r2SCAN predicts that La2FeIr3As4 (P-4m2) has a Fermi-level DOS projected onto La 5d orbitals (per eV per La atom) of 0.39, a Fermi-level DOS projected onto La 4f orbitals (per eV per La atom) of 0.073, a Fermi-level DOS projected onto Fe 3d orbitals (per eV per Fe atom) of 1.05, a Fermi-level DOS projected onto Ir 5d orbitals (per eV per Ir atom) of 0.37, a Fermi-level DOS projected onto As 4s orbitals (per eV per As atom) of 0.037 and a Fermi-level DOS projected onto As 4p orbitals (per eV per As atom) of 0.18.
r2SCAN predicts that Ta7V6 (R-3m) has a shear modulus G of 51.4 GPa, an elastic modulus of 142 GPa, a Poisson coefficient of 0.39, a ρ of 12.6 g cm⁻³, a B of 208 GPa and an A_U of 0.03.
r2SCAN predicts that kesterite Ag2ZnGeSe4 (temperature: 300) has a κ_L along c at room temperature (r2SCAN-BTE) of 0.49 W m⁻¹ K⁻¹.
r2SCAN gives AgRuO3 (R-3) a magnetization M of 0.00 μ_B/atom.